Computed values

Calculations on the magnesium manganese oxide Mg3MnO4 in Cmmm, #65 with N12-SX yield a net magnetic moment of 0.0 μB per atom.

Calculations on manganese tetraphosphide (MnP4) in C2/c, #15 with r2SCAN yield a net magnetic moment of 0.2 μB per atom.